Computed values

compound  symmetry  system  theory  result  experimental value
NbVCl6  Fm-3m  -  MS0  N(E) within ~0.2 eV of E_F 0.564 states/eV per atom; spin polarization near E_F -99.80 %; max. atomic spin moment m_s 2.556 μB  -
face-centered cubic Au  -  +3% uniaxial strain parallel to [110]  GGA-PBEsol  N(E) within ~0.2 eV of E_F 0.285 states/eV per atom; Fermi velocity averaged over the Fermi surface 13.35 10⁵ m/s; intraband plasma frequency ω_p (isotropic average) 8.920 eV; ⟨ρλ⟩ (orientational average) 8.381 10⁻¹⁶ Ω m²; uniaxial normal stress (compression negative) 2.214 GPa  unstrained Au (Fm-3m): plasma energy = 8.9 eV (Drude fit with constant interband permittivity)